When As1 K1 P1 Rb1 Zn2 [P3m1] is calculated with r2SCAN+rVV10, the E_form is -0.57 eV per atom. When As2 K2 Se6 U1 [P-1] is calculated with r2SCAN+rVV10, the E_form is -0.90 eV per atom. When Y2Hf2Rh3 intermetallic [R-3m] is calculated with MACE-MPA-0 (machine-learned potential), the E_form is -0.76 eV per atom. We ran BEEF-vdW on Pt2CuLi intermetallic [Fm-3m] and found that its E_form is -0.31 eV per atom.